Computed values

Task: estimate the r2SCAN+SOC result for BiInS3 (P21/m) (remark: The undoped crystal's own electrons and holes change the coefficient by 10 μV/K or more up to 10¹⁸ per cm³ at 900 K, and the second set's often at heavier doping and lower temperature too. Those values hang on the gap, and on giving electrons and holes the same relaxation time. r2SCAN usually makes a gap too narrow. HSE06 gives these bands a gap of 1.39 eV).
Answer: undoped Seebeck coefficient (600 K) -294 μV/K and undoped Seebeck coefficient (900 K) -132 μV/K

Q: What does DFT-HSE06 give for K3Cd2Cl7 (I4/mmm)?
A: The theoretical band gap is 4.0 eV.